With r2SCAN+U, we obtain for VZnO3 (P-1) a shear modulus of 45.9 GPa, a modulus of elasticity of 119 GPa, a transverse contraction ratio of 0.30, a mass per unit volume of 5.26 g/cc, a hydrostatic bulk modulus of 40.7 GPa and a Ranganathan–Ostoja-Starzewski anisotropy index of 12. With r2SCAN, we obtain for CrAl6Ca4O16 (I-4) a shear modulus of 32.6 GPa, a modulus of elasticity of 86.0 GPa, a transverse contraction ratio of 0.32, a mass per unit volume of 2.62 g/cc, a hydrostatic bulk modulus of 78.4 GPa and a Ranganathan–Ostoja-Starzewski anisotropy index of 0.35. Calculations on Ce3InC (Pm-3m) with r2SCAN yield a shear modulus of 45.7 GPa, a modulus of elasticity of 108 GPa, a transverse contraction ratio of 0.18, a mass per unit volume of 7.08 g/cc, a hydrostatic bulk modulus of 56.6 GPa and a Ranganathan–Ostoja-Starzewski anisotropy index of 0.06. Calculations on Zr5Si3N (P63/mcm) with r2SCAN yield a shear modulus of 109 GPa and a modulus of elasticity of 266 GPa. With r2SCAN, we obtain for Zn15Mg2Sr2 (R-3m) a shear modulus of 41.1 GPa, a modulus of elasticity of 102 GPa, a transverse contraction ratio of 0.24, a mass per unit volume of 6.14 g/cc, a hydrostatic bulk modulus of 66.1 GPa and a Ranganathan–Ostoja-Starzewski anisotropy index of 0.10. Calculations on ordered CaHf0.5Ti0.5As2 (P2/m) with r2SCAN yield a shear modulus of 50.8 GPa, a modulus of elasticity of 125 GPa, a transverse contraction ratio of 0.23, a mass per unit volume of 5.72 g/cc, a hydrostatic bulk modulus of 77.9 GPa and a Ranganathan–Ostoja-Starzewski anisotropy index of 0.73. Calculations on Cu3Cr8SnS16 (R3m) with r2SCAN yield a shear modulus of 38.7 GPa, a modulus of elasticity of 102 GPa, a transverse contraction ratio of 0.32, a mass per unit volume of 4.14 g/cc, a hydrostatic bulk modulus of 93.3 GPa and a Ranganathan–Ostoja-Starzewski anisotropy index of 0.15. Calculations on RePr3O7 (Cmcm) with r2SCAN yield a shear modulus of 69.4 GPa, a modulus of elasticity of 179 GPa, a transverse contraction ratio of 0.29, a mass per unit volume of 7.57 g/cc, a hydrostatic bulk modulus of 134 GPa and a Ranganathan–Ostoja-Starzewski anisotropy index of 0.32. With r2SCAN, we obtain for InSc2Se (P63/mmc) a shear modulus of 42.6 GPa, a modulus of elasticity of 107 GPa, a transverse contraction ratio of 0.26, a mass per unit volume of 5.23 g/cc, a hydrostatic bulk modulus of 73.6 GPa and a Ranganathan–Ostoja-Starzewski anisotropy index of 0.58. With r2SCAN, we obtain for CaBO2(OH) (P21/c) a shear modulus of 35.3 GPa, a modulus of elasticity of 92.0 GPa, a transverse contraction ratio of 0.30, a mass per unit volume of 2.61 g/cc, a hydrostatic bulk modulus of 71.9 GPa and a Ranganathan–Ostoja-Starzewski anisotropy index of 2.2. With r2SCAN, we obtain for ZnMgScLa (P4mm) a shear modulus of 24.1 GPa, a modulus of elasticity of 61.9 GPa, a transverse contraction ratio of 0.28, a mass per unit volume of 4.60 g/cc, a hydrostatic bulk modulus of 47.9 GPa and a Ranganathan–Ostoja-Starzewski anisotropy index of 2.1. With r2SCAN+rVV10, we obtain for C14H8CdN4O4 (P21/c) a shear modulus of 13.4 GPa, a modulus of elasticity of 35.8 GPa, a transverse contraction ratio of 0.34, a mass per unit volume of 2.18 g/cc, a hydrostatic bulk modulus of 23.1 GPa and a Ranganathan–Ostoja-Starzewski anisotropy index of 6.0. Calculations on PbRb4O4 (P-1) with r2SCAN yield a shear modulus of 11.9 GPa, a modulus of elasticity of 31.7 GPa, a transverse contraction ratio of 0.34, a mass per unit volume of 4.83 g/cc, a hydrostatic bulk modulus of 31.5 GPa and a Ranganathan–Ostoja-Starzewski anisotropy index of 0.69. With r2SCAN, we obtain for calcite-type sodium nitrate a shear modulus of 16 GPa and a modulus of elasticity of 41 GPa. As measured, it has a shear modulus of 12 GPa (nitratine, single crystal, 298 K, isotropic average). With r2SCAN, we obtain for NbSrO3 (I4/mcm) a shear modulus of 83 GPa. Calculations on ordered Zr0.5Ti0.5CuAl (I-42d) with r2SCAN yield a shear modulus of 66 GPa and a modulus of elasticity of 167 GPa.